With r²SCAN, we obtain for In2 Pd3 Zn1 Zr3 [Amm2, #38] (remark: metallic, and in good metals electrons carry most of the heat) a Pugh's ratio B/G of 2.33, a longitudinal acoustic velocity of 4.90 km s⁻¹, a transverse sound velocity of 2.56 km s⁻¹, a Debye sound velocity vD of 2.87 km s⁻¹, a Debye temperature of 321 K and a minimum lattice thermal conductivity κ_min of 0.79 W/m·K.
With HSE, we obtain for F6 Rb3 Y1 [I4/mmm, #139] a calculated smallest direct gap of 7.00 eV and a calculated band gap in the presence of spin-orbit coupling of 6.97 eV.
With r2SCAN+U+rVV10 shifted to the HSE06 gap, we obtain for Cr1 I6 K1 Rb2 [R-3, #148] a calculated offset of the absorption onset above the band gap of 0.19 eV, a photon energy at which the direct absorption coefficient reaches 10 μm⁻¹ of 2.39 eV, an α_direct at λ = 589 nm of 0.00 per μm and an ideal solar cell efficiency for a 0.5 μm thick absorber with direct absorption only of 15.8 %.
Calculations on the point defect F_{Te} in Mg2 Se1 Te1 [I-42d, #122] with HSE (remark: further charges may be stable) yield an E(+/−) - E_VBM of 2.61 eV and an E_CBM - E(+/−) of 0.66 eV.
Calculations on Ba1 Co1 O2 [P3121, #152] with r2SCAN+U yield an average on-site IFC (Ba) of 100 N/m, an average on-site IFC (Co) of 190 N/m and an average on-site IFC (O) of 132 N/m.
With r²SCAN, we obtain for Na2Ag3Cd [R-3m] an electric field gradient Vzz at Na of -0.03 ×10²¹ V/m², an electric field gradient Vzz at Ag of -9.56 ×10²¹ V/m², a silver electric field gradient (EFG) asymmetry parameter of 0.09, an electric field gradient Vzz at Cd of -13.1 ×10²¹ V/m² and a cadmium electric field gradient (EFG) asymmetry parameter of 0.01.
Calculations on Fe2 Ni1 U1 [P4/mmm, #123] with r²SCAN yield a ρλ product along the least favorable axis of 12.6 ×10⁻¹⁶ Ω m² and a transport spin polarization of -10 %.
Calculations on Ag1 Ga1 S1 Te1 [I212121, #24] with PET-OMAD-S+D3(BJ) (machine-learned potential) yield a formation enthalpy of -0.32 eV per atom.
With r²SCAN, we obtain for titanium diphosphate (TiP2O7) [P21, #4] an n-type DOS effective mass of 4.9 mₑ, a 300 K effective density of conduction-band states NC of 2.7e+20 cm^-3, an energy difference between the first and second conduction bands of 0.02 eV, a hole eff. mass of 8.3 mₑ, a hole density-of-states effective mass of 10 mₑ and a valence band effective density of states Nv at 300 K of 8.2e+20 cm^-3.
With r2SCAN+rVV10, we obtain for Cl9 P1 Re1 [P-1, #2] an elastic stiffness constant C11 of 23.1 GPa, an elastic stiffness constant C12 of 11.1 GPa, an elastic stiffness constant C13 of 7.9 GPa, an elastic stiffness constant C22 of 24.3 GPa, an elastic stiffness constant C23 of 9.7 GPa and an elastic stiffness constant C33 of 29.5 GPa.
With r2SCAN+rVV10, we obtain for P4/mbm Hf3Ge2(110) on Cm ScAl3N4(010) [wurtzite (11-20)] (remark: this method failed a lab check: work of separation) a work of separation of 2.32 J/m2.
Calculations on a (221) slab of B3 Co1 La1 O7 [Cmme, #67] (terminated by 2 O over B, from the bulk band edges) with HSE yield a surface electron affinity (EA) of 2.46 eV.
With r²SCAN, we obtain for In2TiF6 [C2/m] (+1.5% shear strain between [001] and [010]) (remark: doubtful: it relaxed to a cell whose proportions differ from the given one's by over 8%) a lowest zone-center optical phonon frequency (negative if imaginary) of 25.49 cm^-1, a direction-averaged optical dielectric constant of 3.612 and a n_avg (long-wavelength limit, mean over directions) of 1.901.
With r²SCAN, we obtain for Ga1 Na3 S3 [P21/c, #14] a Frohlich parameter (hole) of 5.3 and an electron Fröhlich coupling constant of 2.1.
With r²SCAN, we obtain for Ge2 In1 Ni9 [P4/mmm, #123] an electric field gradient Vzz at In of 1.75 ×10²¹ V/m², an indium electric field gradient (EFG) asymmetry parameter of 0.00, a magnitude of the In quadrupole coupling constant of 32.7 MHz, a highest In NQR frequency of 5.45 MHz, an electric field gradient Vzz at Ge of -0.64 ×10²¹ V/m² and a germanium electric field gradient (EFG) asymmetry parameter of 0.00.
With r²SCAN, we obtain for Hg2 Ho1 [P6/mmm, #191] a spectral width of the hyperbolic regime of 0.00 eV and a mean imaginary part of the interband dielectric function from 800 to 2500 nm of 20.